First-principles data

orthorhombic CeCo2Ni2Si (space group No. 66) by r2SCAN (remark: the magnetic order is undecided) => magnetic moment per formula unit 0.00 μB
monoclinic Bi2RuO5 (space group No. 14) by r2SCAN+rVV10 (remark: the magnetic order is undecided) => total magnetic moment per formula unit 2.0 μB
Ti5SnN (space group C2/m) by r2SCAN => magnetic moment 0.00 μB per formula unit
monoclinic HfTiV2O8 (space group No. 6) by PW91 (remark: another spin order may be lower) => net magnetic moment 1.98 μB/formula unit
Ag9Au17Bi (space group Imm2) by r2SCAN => magnetic moment per formula unit 0.00 μB
tetragonal CoNbF6 (space group No. 87) by r2SCAN+U => net magnetic moment 0.00 μB per formula unit
glaserite-type Na3Fe(PO4)2 by r2SCAN+U => net magnetic moment 0.00 μB/formula unit
Cs2V2HBr5 (space group Amm2) by r2SCAN+U => magnetic moment per formula unit 0.00 μB
hexagonal Sc10Sb3Te3 (space group No. 189) by r2SCAN+rVV10 => total magnetic moment per formula unit 0.00 μB
trigonal Sr7SnTa32O88 (space group No. 149) by r2SCAN => total spin moment per formula unit 0.00 μB
K3B6O10Br (space group R3m) by r2SCAN => total spin moment 0.00 μB/formula unit
trigonal MnGeTeO6 (space group No. 150) by r2SCAN+U+rVV10 (remark: the magnetic order is undecided) => total magnetic moment per formula unit 1.67 μB
orthorhombic WVO4 (space group No. 65) by PBEsol => total spin moment 0.00 μB/formula unit
trigonal Mg2Rh3Sb (space group No. 164) by r2SCAN => magnetic moment per formula unit 0.00 μB
tetragonal V4CrPt5 (space group No. 123) by r2SCAN => magnetic moment 0.00 μB/formula unit
orthorhombic SrCa5 (space group No. 38) by r2SCAN => total spin moment 0.11 μB per formula unit